## orthorhombic Na2LuMoO4(PO4) [Ibca, orthorhombic], F on the O site, 16f site at (0.04, 0.13, 0.77)
r2SCAN with HSE06 band edges results
unpaired electrons (charge +1): 0.00
unpaired electrons (charge 0): 1
unpaired electrons (charge -1): 0.00

## wurtzite AlSb [P63mc], interstitial Al
r2SCAN+rVV10 with HSE06 band edges results
unpaired electrons (charge +1): 0.00
unpaired electrons (charge 0): 1

## BaCaZnP2 [Cmc21], P vacancy, site 4a at 0 0.45 0.51
r2SCAN+rVV10 with HSE06 band edges results
remark: further charges may be stable
unpaired electrons (charge +2): 1
unpaired electrons (charge +1): 0.00

## orthorhombic PbUO4 [Pbcm, orthorhombic], F on the O site, 8e Wyckoff site, (x, y, z) = (0.3, 0.09, 0.58)
r2SCAN with HSE06 band edges results
unpaired electrons (charge +1): 0.00
unpaired electrons (charge 0): 1

## rhombohedral CdInAsS [R3m, rhombohedral], antisite Cd on the In sublattice
r2SCAN+rVV10 with HSE06 band edges results
unpaired electrons (charge 0): 1
unpaired electrons (charge -1): 0.00

## orthorhombic Al2Mo3O12 [Pbcn, orthorhombic], Si on the Al site
r2SCAN with HSE06 band edges results
remark: further charges may be stable
unpaired electrons (charge +1): 0.00
unpaired electrons (charge 0): 1

## Nb2OF8 [P2/c], interstitial F
r2SCAN+rVV10 with HSE06 band edges results
unpaired electrons (charge +1): 0.00
unpaired electrons (charge 0): 1
unpaired electrons (charge -1): 0.00

## monoclinic AgInW2O8 [P2/c, monoclinic], F on the O site, 4g (0.37, 0.4, 0.45)
r2SCAN with HSE06 band edges results
remark: further charges may be stable
unpaired electrons (charge +1): 0.00
unpaired electrons (charge 0): 1

## monoclinic AgZnPO4 [P21/c, monoclinic], native Ag interstitial
r2SCAN with HSE06 band edges results
unpaired electrons (charge +1): 0.00
unpaired electrons (charge 0): 1
unpaired electrons (charge -1): 0.00

## monoclinic Cu2CdGeSe3S [Cm, monoclinic], Ge-site vacancy
r2SCAN with HSE06 band edges results
unpaired electrons (charge +2): 0.00
unpaired electrons (charge 0): 0.00
unpaired electrons (charge -1): 1

## beta-Si3N4 [P63/m, hexagonal], native N interstitial
r2SCAN with HSE06 band edges results
unpaired electrons (charge +2): 1
unpaired electrons (charge +1): 0.00
unpaired electrons (charge 0): 1
unpaired electrons (charge -1): 0.00
unpaired electrons (charge -3): 0.00

## 2H-WS2 [P63/mmc], interstitial Ni
r2SCAN+rVV10 with HSE06 band edges results
remark: further charges may be stable
unpaired electrons (charge +1): 1
unpaired electrons (charge 0): 0.00

## monoclinic Cu2MgSiTe3S [Cm, monoclinic], Al on the Mg site
r2SCAN+rVV10 with HSE06 band edges results
unpaired electrons (charge +1): 0.00
unpaired electrons (charge 0): 1

## trigonal Li2HfF6 [P-31m, trigonal], Sc on the Hf site
r2SCAN with HSE06 band edges results
remark: further charges may be stable
unpaired electrons (charge 0): 1
unpaired electrons (charge -1): 0.00

## monoclinic Mg2CdSe3 [Cc, monoclinic], Cd-site vacancy
r2SCAN+rVV10 with HSE06 band edges results
unpaired electrons (charge +2): 0.00
unpaired electrons (charge -1): 1
unpaired electrons (charge -2): 0.00

## minium (Pb3O4), Pb-site vacancy, site multiplicity 8, Wyckoff letter h, frac. coords 0.15 0.16 0
r2SCAN with HSE06 band edges results
unpaired electrons (charge +1): 1
unpaired electrons (charge 0): 0.00
unpaired electrons (charge -2): 0.00

## corundum-type In2O3, C on the O site
r2SCAN with HSE06 band edges results
remark: further charges may be stable
unpaired electrons (charge +4): 0.00
unpaired electrons (charge +3): 1
unpaired electrons (charge +2): 0.00
unpaired electrons (charge -1): 1

## orthorhombic Sr3TeS2 [Immm, orthorhombic], F on the Te site
r2SCAN+rVV10 with HSE06 band edges results
unpaired electrons (charge +1): 0.00
unpaired electrons (charge 0): 1

## reidite (ZrSiO4) [I41/a], Nb on Zr's site
r2SCAN with HSE06 band edges results
unpaired electrons (charge +1): 0.00
unpaired electrons (charge 0): 1

## rhombohedral Al4C3 [R-3m, rhombohedral], P on the C site, 3a (0, 0, 0)
r2SCAN with HSE06 band edges results
unpaired electrons (charge +1): 0.00
unpaired electrons (charge 0): 1

## monoclinic CaTe2O5 [P21/c, monoclinic], native Ca interstitial
r2SCAN with HSE06 band edges results
unpaired electrons (charge +2): 0.00
unpaired electrons (charge +1): 1
unpaired electrons (charge 0): 0.00

## tetragonal ordered BeSn0.5Ge0.5As2 [I-4, tetragonal], O on the As site
r2SCAN with HSE06 band edges results
unpaired electrons (charge +1): 0.00
unpaired electrons (charge 0): 1
unpaired electrons (charge -1): 0.00
unpaired electrons (charge -2): 1

## CaAs2O6 [P-31m], V on Ca's site
r2SCAN with HSE06 band edges results
remark: further charges may be stable
unpaired electrons (charge +3): 0.00
unpaired electrons (charge +2): 1
unpaired electrons (charge +1): 2
unpaired electrons (charge 0): 3

## Mg3Nb2O8 [Cmce], Nb on Mg's site, site 4a at 0 0 0
r2SCAN with HSE06 band edges results
unpaired electrons (charge +3): 0.00
unpaired electrons (charge +2): 1
unpaired electrons (charge +1): 2
unpaired electrons (charge 0): 3
unpaired electrons (charge -2): 1
unpaired electrons (charge -3): 0.00